Simulation summary

Crystal, Space group, System, lab value, Functional, Result
Zr3Ni2PtAl3, P-62m, -, -, r2SCAN, distance to the convex hull 26 meV/atom; cohesive energy of the solid 5.56 eV per atom; total DOS at the Fermi energy 0.77 per eV per atom; γ_bare 16.38 mJ/(mol K²); ρ_calc 7.45 g cm⁻³; energy of formation including the spin-orbit interaction -0.805 eV per atom
orthorhombic Nb₂Co₃Ni₃, Pmmm, -, -, r2SCAN, distance to the convex hull 52 meV/atom; cohesive energy of the solid 5.25 eV per atom; total DOS at the Fermi energy 0.55 per eV per atom; γ_bare 10.32 mJ/(mol K²); ρ_calc 9.41 g cm⁻³
monoclinic Y₄RuZn, C2/c, -, -, r2SCAN, distance to the convex hull 38 meV/atom; cohesive energy of the solid 4.33 eV per atom; total DOS at the Fermi energy 0.81 per eV per atom; γ_bare 11.40 mJ/(mol K²); ρ_calc 5.50 g cm⁻³
Ti3TaFe, C2/m, -, -, r2SCAN, distance to the convex hull 73 meV/atom; cohesive energy of the solid 5.36 eV per atom; total DOS at the Fermi energy 1.12 per eV per atom; γ_bare 13.20 mJ/(mol K²); ρ_calc 8.04 g cm⁻³; energy of formation including the spin-orbit interaction -0.025 eV per atom
orthorhombic yttrium orthoscandate (YScO3), Pnma, -, -, r2SCAN, heat capacity at constant volume (50 K) 12.0 J/(mol K); heat capacity at constant volume (100 K) 37.0 J/(mol K); heat capacity at constant volume (200 K) 78.0 J/(mol K); heat capacity at constant volume (298 K) 98.0 J/(mol K); heat capacity at constant volume (600 K) 117.0 J/(mol K); heat capacity at constant volume (1000 K) 122.0 J/(mol K)
monoclinic TiH₂Te₂, C2/m, -, -, r2SCAN+rVV10, distance to the convex hull 31 meV/atom; cohesive energy of the solid 3.39 eV per atom; total DOS at the Fermi energy 0.27 per eV per atom; γ_bare 3.15 mJ/(mol K²); ρ_calc 4.40 g cm⁻³; energy of formation including the spin-orbit interaction -0.466 eV per atom
trigonal ZnMnS₂, P3m1, -, -, r2SCAN, heat capacity at constant volume (50 K) 24.8 J/(mol K); heat capacity at constant volume (100 K) 52.4 J/(mol K); heat capacity at constant volume (200 K) 81.2 J/(mol K); heat capacity at constant volume (298 K) 90.4 J/(mol K); heat capacity at constant volume (600 K) 97.2 J/(mol K); heat capacity at constant volume (1000 K) 98.8 J/(mol K)
Mg2Pd5Bi, Pbam, -, -, r2SCAN, distance to the convex hull 0.0 meV/atom; cohesive energy of the solid 3.80 eV per atom; total DOS at the Fermi energy 0.39 per eV per atom; γ_bare 7.36 mJ/(mol K²); ρ_calc 9.93 g cm⁻³; energy of formation including the spin-orbit interaction -0.501 eV per atom
monoclinic CrFeB, C2/m, -, -, r2SCAN, distance to the convex hull 99 meV/atom; cohesive energy of the solid 4.97 eV per atom; total DOS at the Fermi energy 0.51 per eV per atom; γ_bare 3.63 mJ/(mol K²); ρ_calc 7.00 g cm⁻³
hexagonal Y₃IrGa₃Sn₂, P6̄2m, -, -, r2SCAN, distance to the convex hull 27 meV/atom; cohesive energy of the solid 4.62 eV per atom; total DOS at the Fermi energy 0.22 per eV per atom; γ_bare 4.77 mJ/(mol K²); ρ_calc 7.67 g cm⁻³; energy of formation including the spin-orbit interaction -0.785 eV per atom
orthorhombic Nb₃Rh₄In, Pmma, -, -, r2SCAN, distance to the convex hull 50 meV/atom; cohesive energy of the solid 5.87 eV per atom; total DOS at the Fermi energy 0.68 per eV per atom; γ_bare 12.88 mJ/(mol K²); ρ_calc 10.52 g cm⁻³
monoclinic Ta₅Ru, C2/m, -, -, PBEsol+DMFT, coefficient of the T-linear term in the electronic heat capacity 10.116 mJ/(mol K²)
B32 NaIn, -, -, density = 4.7 g/cm³ (B32), r2SCAN, distance to the convex hull 0.0 meV/atom; cohesive energy of the solid 1.99 eV per atom; total DOS at the Fermi energy 0.14 per eV per atom; γ_bare 0.66 mJ/(mol K²); ρ_calc 4.66 g cm⁻³
In2TeSe, I41/amd, -, -, r2SCAN+rVV10, distance to the convex hull 85 meV/atom; cohesive energy of the solid 3.09 eV per atom; total DOS at the Fermi energy 0.45 per eV per atom; γ_bare 4.24 mJ/(mol K²); ρ_calc 6.63 g cm⁻³; energy of formation including the spin-orbit interaction -0.456 eV per atom
orthorhombic Ag₅Zn₆Al, Immm, -, -, r2SCAN, distance to the convex hull 38 meV/atom; cohesive energy of the solid 2.24 eV per atom; total DOS at the Fermi energy 0.26 per eV per atom; γ_bare 7.2 mJ/(mol K²); ρ_calc 8.59 g cm⁻³
V3S2Se4, P3m1, on the lattice of Mo3S2Se4, -, PBEsol+DMFT, coefficient of the T-linear term in the electronic heat capacity 42.030 mJ/(mol K²)
monoclinic AuIn₅, C2/m, -, -, r2SCAN, cohesive energy of the solid 2.65 eV per atom; total DOS at the Fermi energy 0.43 per eV per atom; γ_bare 6.00 mJ/(mol K²); ρ_calc 8.49 g cm⁻³; energy of formation including the spin-orbit interaction -0.088 eV per atom
tetragonal FrPbSn, P4/nmm, -, -, r2SCAN, distance to the convex hull 31 meV/atom; total DOS at the Fermi energy 0.23 per eV per atom; γ_bare 1.65 mJ/(mol K²); ρ_calc 7.00 g cm⁻³; energy of formation including the spin-orbit interaction -0.265 eV per atom
monoclinic Pt₃Cu₄Au₂, C2/m, -, -, r2SCAN, distance to the convex hull 44 meV/atom; cohesive energy of the solid 4.48 eV per atom; total DOS at the Fermi energy 0.35 per eV per atom; γ_bare 7.38 mJ/(mol K²); ρ_calc 16.05 g cm⁻³; energy of formation including the spin-orbit interaction -0.097 eV per atom
orthorhombic Y₃Co₂Zn₉, Immm, -, -, r2SCAN, distance to the convex hull 60 meV/atom; cohesive energy of the solid 2.79 eV per atom; total DOS at the Fermi energy 0.55 per eV per atom; γ_bare 17.9 mJ/(mol K²); ρ_calc 6.80 g cm⁻³
hexagonal TiTa₃S₆, P6₃22, -, -, r2SCAN, distance to the convex hull 0.0 meV/atom; cohesive energy of the solid 6.04 eV per atom; total DOS at the Fermi energy 0.08 per eV per atom; γ_bare 1.9 mJ/(mol K²); ρ_calc 7.20 g cm⁻³; energy of formation including the spin-orbit interaction -1.402 eV per atom
cubic Ba₂PtHfO₆, Fm3̄m, -, -, r2SCAN, heat capacity at constant volume (50 K) 41 J/(mol K); heat capacity at constant volume (100 K) 102 J/(mol K); heat capacity at constant volume (200 K) 170 J/(mol K); heat capacity at constant volume (298 K) 202 J/(mol K); heat capacity at constant volume (600 K) 235 J/(mol K); heat capacity at constant volume (1000 K) 244 J/(mol K)
monoclinic vanadium tetraphosphide (VP4), C2/m, -, -, PBEsol+DMFT, coefficient of the T-linear term in the electronic heat capacity 7.620 mJ/(mol K²)
monoclinic manganese(IV) carbonate (Mn(CO3)2), P2₁/c, -, -, r2SCAN+U, heat capacity at constant volume (50 K) 12.6 J/(mol K); heat capacity at constant volume (100 K) 44.1 J/(mol K); heat capacity at constant volume (200 K) 94.5 J/(mol K); heat capacity at constant volume (298 K) 127.8 J/(mol K); heat capacity at constant volume (600 K) 180.9 J/(mol K); heat capacity at constant volume (1000 K) 205.2 J/(mol K)